DFT results

r2SCAN+D3(BJ) run on ZrHf₃Se₄Te₄ (P3m1), point defect Sb_{Te} (site 2 of 4), 1 in 12 finished: density of states N(E) averaged over approximately E_F ± 0.4 eV = 0.212 states/eV per atom